First-principles data

r2SCAN+rVV10 predicts that NaAgF4 in I4/mcm has a unit cell volume (24 atoms) of 307.9 Å³ and a volume per atom of 12.83 Å³.
DFT-LDA gives calcium diantimonide in P21/m a unit cell volume of 159.9 Å³ and a number of atoms in the cell of 6.
PET-OMat-S (machine-learned potential) predicts that BaAgZn6 in P4/mmm has a volume of the unit cell (8 atoms) of 170.5 Å³.
DFT (PBE) gives NbZr2CN2 in P3m1 a unit-cell volume (Z = 1) of 71.44 Å³.
r2SCAN+U gives MgFeP2O7 in P-1 a unit cell volume of 242.2 Å³ and a number of formula units Z of 2.
r2SCAN+D3(BJ) gives Au2CS3 in P21/m a unit cell volume of 245.5 Å³ and a number of formula units Z of 2.
DFT (PBEsol) gives sodium chloride a unit cell volume of 176.4 Å³ and a number of formula units Z of 4.
r2SCAN+rVV10 gives C6H11BrO2 in P21/c a volume of the unit cell of 728.8 Å³ and a number of formula units Z of 4.
DFT (r2SCAN) gives Ca2Mg(BO3)2 in C2/m a cell volume (22 atoms) of 227.3 Å³.
DFT (r2SCAN) predicts that Na3SbF6 in C2/m has a unit cell volume of 605.6 Å³, a number of atoms in the cell of 40 and a volume per atom of 15.14 Å³.
SevenNet-l3i5 (machine-learned potential) gives La3Al2GaO9 in P-3m1 a unit-cell volume of 170.4 Å³, a number of atoms in the cell of 15 and a volume per atom of 11.36 Å³.
r2SCAN+rVV10 predicts that NaPmIn2I6 in R3 has a volume of the unit cell (hexagonal axes) of 1273 Å³ and a number of atoms in the cell of 30.
MACE-MPA-0 (machine-learned potential) gives ordered HgS0.25Se0.75 in Amm2 a volume of the conventional unit cell of 481.3 Å³, a number of atoms in the cell of 16 and a volume per atom of 30.08 Å³.
r2SCAN+D4 predicts that mercurous sulfate in P2/c has a volume of the unit cell of 232.7 Å³, a number of atoms in the cell of 14 and a volume per atom of 16.62 Å³.
DFT (r2SCAN) predicts that ordered Cd0.6Hg0.2Zn0.2Te in Cm has a unit cell volume of 677.0 Å³ and a number of atoms in the cell of 20.
PET-MAD-S 1.6 (machine-learned potential) predicts that ordered WGe0.5Si1.5 in Amm2 has a cell volume (12 atoms) of 165.1 Å³.
Stillinger-Weber (force field) gives ordered Hg0.25Zn0.75Te0.75S0.25 in Cm a cell volume V of 436.6 Å³ and a number of atoms in the cell of 16.
rev-vdW-DF2 gives BaSrHfS4 in Cmmm a volume of the unit cell of 748.2 Å³ and a number of formula units Z of 4.
PW91 gives 2H-gallium arsenide a unit cell volume (Z = 2) of 95.56 Å³.
DFT (PBEsol) gives Ba4Rh2AuZn in P-6m2 a unit cell volume (8 atoms) of 289.6 Å³.
Stillinger-Weber (force field) predicts that Hg4TeSe3 in P-43m has a unit-cell volume of 235.8 Å³, a number of formula units Z of 1 and a volume per atom of 29.47 Å³.
hybrid DFT (HSE06) gives Nb5WC3N3 in P3m1 a volume of the unit cell (12 atoms) of 126.7 Å³.
DFT (r2SCAN) gives TmLuCl6 in R-3 a unit cell volume (hexagonal axes) of 651.1 Å³ and a number of formula units Z of 3.
PBE+U gives Eu3WC7 in Cmcm a unit cell volume of 678.5 Å³ and a number of atoms in the cell of 44.
DFT (r2SCAN) gives FeOsAl4 in I41/amd a cell volume of 318.0 Å³ and a number of atoms in the cell of 24.
DFT (r2SCAN) gives V4Mn5Co in C2/m a unit cell volume of 257.8 Å³ and a number of atoms in the cell of 20.
r2SCAN+rVV10 predicts that SrScAs in I4/mmm has a conventional cell volume (Z = 4) of 311.3 Å³.
r2SCAN+rVV10 gives Sr2HgBr6 in P21/c a unit cell volume of 546.1 Å³, a number of atoms in the cell of 18 and a volume per atom of 30.34 Å³.
PET-OMat-S (machine-learned potential) predicts that CuPbH3 in Pm-3m has a conventional cell volume (5 atoms) of 53.58 Å³.
DFT (r2SCAN) predicts that Cd2HgSe3 in I-4m2 has a cell volume V of 350.1 Å³ and a number of formula units Z of 2.
mBEEF gives Mg2ZnCdPt2O8 in Imm2 a volume of the conventional unit cell of 326.5 Å³ and a number of formula units Z of 2.
DFT (r2SCAN) predicts that FePTe in P21/c has a volume of the unit cell (Z = 4) of 198.9 Å³.